Computed values

With r2SCAN+rVV10, we obtain for SrB2O4 [P2_1/c] a bulk modulus of 122 GPa. With DFT (r2SCAN), we obtain for ScPd2ZnAl2 [P-3m1] a bulk modulus of 118 GPa.